Computed values

FeTl<sub>2</sub>IF<sub>4</sub> (#123); r2SCAN meta-GGA; electron density-of-states effective mass 23.45 m_0; minimum directional electron effective mass 36.3 m_0; energy separation to the next conduction band at the CBM 0.21 eV; hole DOS mass 3.07 m_0; hole effective mass in the lightest direction 0.41 m_0; separation ΔE between the top valence band and the next lower band at the hole band edge 0.00 eV
BaKSb (#216), temperature: 300; r2SCAN meta-GGA; largest eigenvalue of κ<sub>lat</sub> (r2SCAN, phonon BTE, T = 300 K) 2.84 W/(m·K); isotropic average of the lattice thermal conductivity tensor at 300 K without isotopic disorder (phonon Boltzmann equation, r2SCAN meta-GGA) 2.85 W/(m·K); proportion of heat-carrying phonon scattering due to four-phonon interactions in an r2SCAN BTE calculation at 300 K 8 %; phonon mean free path at 50% cumulative lattice thermal conductivity at 300 K (BTE, r2SCAN) 33.8 nm
Au4GaSn3Sb (R3m); r2SCAN+rVV10; volume 22.2 Å3/atom
GaTeCl (Pnnm); r2SCAN+D4; E<sub>f</sub> -0.87 eV per atom
fluorite CdF2 (Fm-3m); DFT (PBEsol); incompressibility 110 GPa [experiment: bulk modulus 105.4 GPa (fluorite, 295 K, adiabatic, ultrasonic pulse)]
CaSr<sub>2</sub>Li<sub>3</sub>As<sub>3</sub> (#187); r2SCAN meta-GGA; crystal density 3.70 g/cm³; ΔE vs. competing phases 59 meV atom⁻¹; energy of cohesion 3.27 eV per atom
Rb<sub>3</sub>BP<sub>2</sub> (#15); r2SCAN+rVV10; net magnetic moment μ 0.00 μ_B/atom
Ni<sub>2</sub>CuO<sub>3</sub> (#12); r2SCAN+U; crystal density 6.70 g/cm³; ΔE vs. competing phases 31 meV atom⁻¹
MoTaSe<sub>4</sub>, nanosheet, -1.2% biaxial strain in its plane; DFT (PBEsol); density of states within about 0.2 eV of the Fermi energy 0.631 states/eV per atom; total energy per atom referenced to zero strain 3.812 meV atom⁻¹; avg. in-plane σ<sub>2D</sub> (tension > 0) -1.448 N/m
HfCsIO<sub>6</sub> (#13); HSE06 hybrid DFT; calculated electronic band gap 2.75 eV
cotunnite-type PbBr2 (Pnma); rev-vdW-DF2; crystal density 6.64 g/cm³; ΔE vs. competing phases -343 meV atom⁻¹ [experiment: density 6.66 g/cm³ (given as specific gravity)]
InO(OH) (indium oxyhydroxide) (#31); r2SCAN meta-GGA; electronic part of the relative permittivity at the r²SCAN level 3.85